DFT results

rev-vdW-DF2 gives orthorhombic CrOCl (Pmmn, No. 59) a conventional cell volume (Z = 2) of 94.53 Å³. r2SCAN+rVV10 gives rhombohedral K<sub>4</sub>La<sub>3</sub>ScTe<sub>8</sub> (R-3m, No. 166) a conventional cell volume (hexagonal axes) of 1770 Å³ and a number of atoms in the cell of 48. PET-OMat-S (machine-learned potential) gives γ′-Fe4C (Pm-3m) a conventional cell volume of 53.23 Å³ and a number of atoms in the cell of 5. MACE-MPA-0 (machine-learned potential) gives rhombohedral Mg<sub>2</sub>LaZn<sub>2</sub>Sn<sub>2</sub> (R-3m, No. 166) a conventional cell volume (hexagonal axes) of 483.7 Å³ and a number of atoms in the cell of 21. MACE-MPA-0 (machine-learned potential) predicts that La2YAl3O9 (P-3m1) has a conventional cell volume (15 atoms) of 162.5 Å³. TM gives tetragonal CaRu<sub>2</sub>Al<sub>3</sub> (P4/mmm, No. 123) a conventional cell volume (Z = 1) of 97.33 Å³. r2SCAN+rVV10 gives trigonal BeGaSiP<sub>3</sub> (P3<sub>1</sub>, No. 144) a conventional cell volume of 319.0 Å³ and a number of formula units Z of 3. HSE predicts that tetragonal TiV<sub>3</sub> (P4/nmm, No. 129) has a conventional cell volume (Z = 2) of 112.9 Å³ and a volume per atom of 14.12 Å³. HSE gives orthorhombic Rh<sub>2</sub>NiCuAl<sub>4</sub> (Amm2, No. 38) a conventional cell volume of 205.5 Å³ and a number of formula units Z of 2. ωB97X gives rhombohedral La<sub>2</sub>TeH<sub>4</sub> (R-3m, No. 166) a conventional cell volume (hexagonal axes) of 360.3 Å³, a number of formula units Z of 3 and a volume per atom of 17.16 Å³. r²SCAN gives monoclinic LaBiSb<sub>4</sub> (C2/m, No. 12) a conventional cell volume (48 atoms) of 1544 Å³ and a volume per atom of 32.16 Å³. r²SCAN predicts that Li3B5O9 (C2) has a conventional cell volume (34 atoms) of 394.7 Å³. r²SCAN gives rhombohedral CdPbPAs (R3m, No. 160) a conventional cell volume (hexagonal axes, 12 atoms) of 342.1 Å³. r2SCAN+D3(BJ) gives tetragonal HfS (I4<sub>1</sub>md, No. 109) a conventional cell volume (Z = 4) of 134.9 Å³. rVV10 gives trigonal Sc<sub>2</sub>H<sub>2</sub>IBr<sub>3</sub> (P3m1, No. 156) a conventional cell volume of 166.0 Å³ and a number of formula units Z of 1. AM05 predicts that trigonal HfNb<sub>2</sub>N<sub>3</sub> (P-3m1, No. 164) has a conventional cell volume (Z = 1) of 64.22 Å³. GGA-PBEsol gives NiBi (Fm-3m) a conventional cell volume of 154.4 Å³ and a number of formula units Z of 4. r²SCAN predicts that rhombohedral Y<sub>3</sub>MgSc<sub>3</sub>S<sub>8</sub> (R-3m, No. 166) has a conventional cell volume (hexagonal axes, 45 atoms) of 917.1 Å³ and a volume per atom of 20.38 Å³. r²SCAN predicts that La8AgAuAl2 (I4/mmm) has a conventional cell volume (Z = 2) of 721.0 Å³ and a volume per atom of 30.04 Å³. r2SCAN+rVV10 gives tetragonal Cs<sub>10</sub>Mg<sub>7</sub>Zn<sub>3</sub>As<sub>10</sub> (P-4m2, No. 115) a conventional cell volume of 879.3 Å³ and a number of atoms in the cell of 30. r²SCAN predicts that rhombohedral SrCaSn<sub>2</sub>O<sub>6</sub> (R3, No. 146) has a conventional cell volume (hexagonal axes, 30 atoms) of 419.7 Å³ and a volume per atom of 13.99 Å³. r2SCAN+rVV10 gives RbYSnTe3 (P21/m) a conventional cell volume of 457.4 Å³ and a number of atoms in the cell of 12. LDA predicts that rhombohedral InAlSe<sub>3</sub> (R32, No. 155) has a conventional cell volume (hexagonal axes, 30 atoms) of 680.1 Å³ and a volume per atom of 22.67 Å³. MACE-MPA-0+D3(BJ) (machine-learned potential) gives Cd5Se2Te3 (Cm) a conventional cell volume of 647.7 Å³ and a number of atoms in the cell of 20.